Simulation summary

formula	space group	functional	result
Rb₄IrO₄	C2/m	DFT (r2SCAN)	unit cell volume 386.0 Å³; number of formula units Z 2; volume per atom 21.44 Å³
KCuThS₃	Cmcm	DFT (r2SCAN)	conventional cell volume (24 atoms) 602.2 Å³; volume per atom 25.09 Å³
NaCuSe	F4̄3m	hybrid DFT (HSE06)	unit cell volume 242.9 Å³; number of atoms in the cell 12; volume per atom 20.24 Å³
Sc₆As₅S	C2/m	DFT (r2SCAN)	conventional cell volume (Z = 2) 481.4 Å³
CeW₂CN₂	C2/m	DFT (PBE)	cell volume (Z = 4) 287.8 Å³
Na₅FeF₈	Cmmm	r2SCAN+U	unit cell volume 392.6 Å³; number of formula units Z 2
CaB2ZrO6	R-3c	DFT (LDA)	unit cell volume (hexagonal axes) 659.8 Å³; number of formula units Z 6; volume per atom 11.00 Å³
BaSbSe2F	P21	r2SCAN+rVV10	volume of the unit cell (Z = 4) 552.4 Å³
Ba₃P₂S₈	R3̄m	r2SCAN+D3(BJ)-ATM	cell volume V (hexagonal axes) 980.4 Å³; number of formula units Z 3
LiInGeO₄	Imma	DFT (r2SCAN)	unit cell volume 319.8 Å³; number of formula units Z 4; volume per atom 11.42 Å³
cubic BaTiO₃	-	PET-OMat (a learned potential that was trained on PBE), at its own relaxed structure and not DFT's	conventional cell volume 65.60 Å³; number of formula units Z 1
PuPd	Pnma	DFT (r2SCAN)	unit cell volume (Z = 4) 184.8 Å³; volume per atom 23.10 Å³